Calculations on TaTiVN$_{3}$ (space group P$\bar{6}$, hexagonal) with HSE06 yield a calculated electronic band gap of 0.00 eV.
Calculations on a F$_{\mathrm{O}}$-Al$_{\mathrm{Zn}}$ pair in zincite (ZnO) with HSE06 yield a complex binding energy (Al$_{\mathrm{Zn}}$ (q = +1) + F$_{\mathrm{O}}$ (q = +1) → (Al$_{\mathrm{Zn}}$-F$_{\mathrm{O}}$) (q = +2), positive if bound) of -0.80 eV.
Calculations on PdPt$_{2}$Cu (space group P4/mmm, tetragonal) with r2SCAN yield a shear modulus of elasticity of 59.1 GPa, an E of 163 GPa, a Poisson's coefficient ν of 0.38, a ρ$_{calc}$ of 16.3 g/cm^3 and a modulus of hydrostatic compression of 220 GPa.
Calculations on Sm$_{5}$Ru$_{2}$ (space group C2/c, monoclinic) with r2SCAN yield an incompressibility of 58 GPa.
Calculations on Fm$\bar{3}$m AgCl(100)/P$\bar{3}$m1 SnSe$_{2}$(0001), coincidence cell 2 with r²SCAN+rVV10 yield a work of interfacial separation of 0.402 J m⁻², a minimum atom–atom distance between film and substrate of 2.87 angstrom and an interface dipole of 0.309 eV.
With r²SCAN+U+rVV10, we obtain for Rb$_{3}$AgMn$_{2}$Br$_{9}$ (space group P$\bar{3}$m1, trigonal) a density of states at the Fermi energy of 0.13 per eV per atom.
With r²SCAN+U, we obtain for Ag$_{2}$GaCrF$_{8}$ (space group Cmmm, orthorhombic) a V$_{zz}$ at the Ag nucleus of -6.18 ×10²¹ V/m², an Ag-site field-gradient asymmetry parameter of 0.10, a V$_{zz}$ at the Ga nucleus of -9.22 ×10²¹ V/m², a Ga-site field-gradient asymmetry parameter of 0.64, an unsigned quadrupole coupling constant (QCC) of Ga of 38.1 MHz and a position of the highest-frequency peak in the gallium NQR spectrum of 20.3 MHz.
With PET-OMAD-S (machine-learned potential), we obtain for ScIn2Al2As5 (space group R3m) an E$_{f}$ of -0.39 eV atom⁻¹.
With r²SCAN with HSE06 band edges, we obtain for Co on Sr's site in SrSi7P10 (space group P1) an emission linewidth at 300 K for hole capture by the -1 charge state of 0.27 eV.
Calculations on Ag2BeBrI3 (space group #8) with r2SCAN yield a softest optical mode frequency at q = 0 (negative if unstable) of 24.81 cm-1, an average high-frequency dielectric constant of 3.981 and a n$_{∞}$ (orientational average) of 1.995.
Calculations on NiW$_{3}$(PO$_{4}$)$_{6}$ (space group P1, triclinic) with HSE06 yield a calculated minimum direct band gap of 1.24 eV.
With HSE06, we obtain for C$_{6}$H$_{18}$Mn$_{2}$O$_{16}$ (space group P$\bar{1}$, triclinic) a largest absolute integrated magnetization in any Mn atomic sphere of 4.28 μB.